Ce1 Li2 S1 Se2 in #65 | DFT (r2SCAN) | conduction-band density-of-states effective mass: 35 m_0 | conduction-band effective DOS at 300 K: 5.3e+21 per cm³ | energy difference between the first and second conduction bands: 0.03 eV | hole effective mass: 0.80 m_0 | density-of-states mass md* for holes: 1.5 m_0 | effective density of states in the valence band at 300 K: 4.5e+19 per cm³
cubic CeO2, point defect W_i | r²SCAN with HSE06 band edges (remark: further charges may be stable) | unpaired electron count at charge +6: 0.00 | unpaired electron count at charge +4: 2 | unpaired electron count at charge +3: 1 | unpaired electron count at charge +2: 0.00
F12 Fe4 Zn1 in #12 | r²SCAN+U shifted to the HSE06 gap | static index of refraction (electronic only): 1.58 | ion-clamped dielectric constant: 2.49 | refractive index at a wavelength of 589 nm: 1.60 | zero-frequency electronic birefringence Δn(0): 0.063 | birefringence (λ = 589 nm): 0.096 | direct optical absorption onset E_onset at 1 μm⁻¹: 1.61 eV
Mg1 Se3 Zn2 in #9, point defect Cu_Zn | r²SCAN, against HSE06's band edges | acceptor ionization energy ΔEA from the valence band edge: 1.46 eV | deepest defect level measured from the nearest band edge: 1.32 eV
MgCdSSe in Pmm2 | r²SCAN+rVV10 | V/N: 25.4 A^3/atom
Mg2 Pd3 Zn6 in #2 | DFT (r2SCAN) | reflectivity at 450 nm: 57 % | reflectivity at 550 nm: 62 % | reflectivity at 633 nm: 68 % | reflectivity at 650 nm: 69 %
F5 Li1 Se1 in #9, point defect V_Li, in the growth that favours it most | r²SCAN with HSE06 band edges (remark: further charges may be stable) | energy of formation for net charge 0 with the electron chemical potential at the VBM: 0.60 eV | energy of formation for net charge -1 with the electron chemical potential at the VBM: 3.26 eV
Fe3Al2Si3 in P-1, Al vacancy, site 2i at 0.41 0.67 0.05, in the growth that favours it most | r²SCAN with HSE06 band edges | energy of formation for net charge 0 with the electron chemical potential at the VBM: 3.03 eV | energy of formation for net charge -1 with the electron chemical potential at the VBM: 3.03 eV | energy of formation for net charge -2 with the electron chemical potential at the VBM: 3.05 eV | energy of formation for net charge -3 with the electron chemical potential at the VBM: 3.09 eV
Ti1 Y1 Zn4 in #216 | DFT (r2SCAN) | mean net atomic charge of Y from Bader analysis: 1.46 e | mean net atomic charge of Ti from Bader analysis: 0.88 e | mean net atomic charge of Zn from Bader analysis: -0.59 e
CoNb2(P2O7)3 in P21/c | r²SCAN+U shifted to the HSE06 gap | computed excess of the optical onset over the energy gap: 0.09 eV | direct optical absorption onset E_onset at 10 μm⁻¹: 4.33 eV | α_dir(589 nm): 0.00 per μm | ideal solar cell efficiency for a 0.5 μm thick absorber with direct absorption only: 9.1 %
Ir2 Nb1 W1 in #47 | DFT (r2SCAN) | reflectivity at 450 nm: 58 % | reflectivity at 550 nm: 58 % | reflectivity at 633 nm: 54 % | reflectivity at 650 nm: 53 %
Co1 O6 Rh1 Sr1 in #1 | r²SCAN+U | Néel temperature: 63 K | T_ord (mean field): 103 K | paramagnetic Curie temperature θp: -84 K | width of the magnon spectrum: 39 meV | fastest spin-wave speed: 9.6 km/s | slowest spin-wave velocity vsw: 3.9 km/s
Cu2 F9 Fe1 in #164 | hybrid DFT (HSE06) | ion-clamped dielectric constant: 3.72 | refractive index n: 1.93 | linear birefringence: 0.010 | normal-incidence reflectance below the band gap: 0.101 | electronic polarisability: 18.2 Å³ per formula unit
LaYb2N3 in P63/mmc | DFT (r2SCAN) | V/N: 14.9 A^3/atom
FrPb2Cl5 in I4/mcm | r²SCAN+rVV10 | hull distance: 0.0 meV per atom | ρ_calc: 5.54 g/cm^3 | formation energy with SOC: -1.613 eV per atom
Au1 Ga3 Sc2 in #156 | PET-MAD-S 1.6 (machine-learned potential) (remark: without LO-TO splitting) | highest phonon wavenumber at q = 0 (without LO–TO splitting): 242 cm^-1
Cd4SnGeO8 in C2/m, +1.5% biaxial strain in the (010) plane, other dimensions held | DFT (PBEsol) | wavenumber of the lowest-lying optical phonon at the Brillouin zone centre (negative if imaginary): 57.43 cm^-1
B1 Br3 C2 Gd4 in #11 | DFT (r2SCAN) | mean net atomic charge of Gd from Bader analysis: 1.67 e | mean net atomic charge of B from Bader analysis: 0.00 e | mean net atomic charge of C from Bader analysis: -2.21 e | mean net atomic charge of Br from Bader analysis: -0.75 e
Cu4 P8 Si1 in #88 | r²SCAN + SOC (remark: The undoped crystal's own electrons and holes change the coefficient by 10 μV/K or more up to 10¹⁸ per cm³ at 900 K, and the second set's often at heavier doping and lower temperature too. Those values hang on the gap, and on giving electrons and holes the same relaxation time. r2SCAN usually makes a gap too narrow. HSE06 gives these bands a gap of 1.91 eV) | intrinsic Seebeck coefficient at 900 K: -118 μV/K
Ag1 Al1 Ga2 in #156 | DFT (r2SCAN) | width of the hyperbolic region: 0.00 eV | avg. Im ε_inter for λ from 800 to 2500 nm: 80
Ge1 Pd4 in #114 | DFT (r2SCAN) | ρ_calc: 10.75 g/cm^3 | signed distance to the hull of all other phases (positive above): 66 meV per atom | cohesion energy: 4.35 eV per atom | density of states at the Fermi level: 0.41 per eV per atom
Fe2 Ga1 In1 Rh2 Ti2 in #115 | DFT (r2SCAN) | DOS at the Fermi level: 0.38 per eV per atom
Al3InC3 in #166, randomly substituted solid solution | DFT (r2SCAN) | V/N: 12.8 A^3/atom
La2 Pt1 Rh1 in #11 | DFT (r2SCAN) | bulk modulus: 84 GPa